Computed values

formula & symmetry & case & method & magnetic moment [μB/atom] \\
\hline
Ti2AuSn & I4/mmm & - & r²SCAN & 0.0 \\
MnFeCo2Ni & Fmm2 & +2.4% biaxial strain in the (001) plane & vdW-DF2 & 1.4 \\
Y2Mo2O7 & I41/a & - & r2SCAN+U+rVV10 & 0.4 \\
orthorhombic La2NHCl2 & Ibam & - & HSE06 & 0.0 \\
tetragonal Ba5Sn2As & I4/mcm & - & r²SCAN & 0.1 \\
Sr8Hf7TiN16 & C2/m & - & r2SCANh & 0.0 \\
orthorhombic Zn3H2Br4 & Fdd2 & - & HSE06 & 0.0 \\
CaMgIr4 & F-43m & - & r²SCAN & 0.2 \\
tetragonal PtIn2Se5 & I-4m2 & - & r2SCAN+rVV10 & 0.0 \\
orthorhombic TiNi5Ge & Amm2 & - & r²SCAN & 0.0 \\
honeycomb layered Na3SbCo2O6 & - & two-up, one-down spin sequence & AM05 & 0.2 \\
Rb3PbCu2F9 & P-3m1 & - & r²SCAN & 0.1 \\
cubic WFe2Zn & Fm-3m & - & r²SCAN & 0.0 \\
usovite-type Ba2CaCoV2F14 & - & - & r2SCAN+U & 0.0 \\
orthorhombic Fe2RhPd2Pt & Pmc21 & - & r²SCAN & 1.5 \\
tetragonal La2Zn & P4/mmm & - & r²SCAN & 0.0 \\
monoclinic Bi3SnTa3WO16 & C2 & - & r²SCAN & 0.0 \\
cubic Ba4MnPa3O12 & Im-3m & - & r²SCAN & 0.3 \\
cubic Mg16Al12Sn & I-43m & - & r²SCAN & 0.0 \\
tetragonal Ni5PtRh2 & I4/mmm & - & r²SCAN & 0.8 \\
Cr6O11 & P-1 & - & r²SCAN & 0.8 \\
CuV2O6 & P-1 & +2% uniaxial strain along [001] & TASK & 0.1 \\
tetragonal ScNb2Ga2 & P4/mbm & - & r²SCAN & 0.2 \\
K2CeCoO4 & I-4 & - & r2SCAN+U & 0.0 \\